Calculated properties

We ran r²SCAN on P5 Pd12 (space group I4/m, No. 87) and found that its DOS at the Fermi level is 0.45 per eV per atom.

When Eu1 Rh6 Si4 (space group P-6m2, No. 187) is calculated with r²SCAN, the DOS at the Fermi level is 0.64 per eV per atom.